DFT results

KInTe2 (I4/mcm) by r2SCAN meta-GGA -> unit cell volume 563.4 Å³, number of atoms in the cell 16, volume per atom 35.21 Å³
ScInGaN3 (Imm2) by DFT (PBE) -> unit cell volume (Z = 2) 138.4 Å³
zirconium(IV) nitride (P6_3/m) by r2SCAN meta-GGA -> unit cell volume (Z = 2) 238.3 Å³
sodium trihydrogen selenite (P2_1/c) by r2SCAN meta-GGA -> unit cell volume 286.3 Å³, number of atoms in the cell 24
Ba2GdRuO6 (C2/m) by PBE+U -> unit cell volume 303.2 Å³, number of formula units Z 2
NbFe2In (Fm-3m) by PET-OMat-S (machine-learned potential) -> unit cell volume 231.7 Å³, number of atoms in the cell 16
Tl2Ga2SeTe3 (Fmm2) by PET-OMat-S (machine-learned potential) -> unit cell volume 1006 Å³, number of formula units Z 4
TlAu3S2 (Ima2) by r2SCAN meta-GGA -> unit cell volume (24 atoms) 574.1 Å³, volume per atom 23.92 Å³
AgAlSeS (I212121) by rMS-RPBEl -> unit cell volume (Z = 4) 373.3 Å³, volume per atom 23.33 Å³
Cs2Th2Se5 (Cmce) by r2SCAN+rVV10 -> unit cell volume 1165 Å³, number of formula units Z 4
IrNi3 (Imm2) by DFT (PBEsol) -> unit cell volume 91.96 Å³, number of atoms in the cell 8
CdIn2Te4 (I4/m) by DFT-LDA -> unit cell volume 466.3 Å³, number of formula units Z 2
Bi8TiF6 (Pmmn) by r2SCAN meta-GGA -> unit cell volume (Z = 2) 818.1 Å³
ZnAgZr4 (Cmmm) by PET-OMAD-S (machine-learned potential) -> unit cell volume 241.6 Å³, number of formula units Z 2
RuPdNi2Si4 (Pm) by PET-OMAD-S (machine-learned potential) -> unit cell volume (Z = 1) 103.2 Å³
LaThCo4B4 (F222) by r2SCAN meta-GGA -> unit cell volume (Z = 4) 506.8 Å³